Calculated properties

| formula | symmetry | theory | average Y vibrational frequency ωav [cm^-1] | average F vibrational frequency ωav [cm^-1] |
|---|---|---|---|---|
| F3 Y1 | Pm-3m, cubic | r2SCAN meta-GGA | 207 | 235 |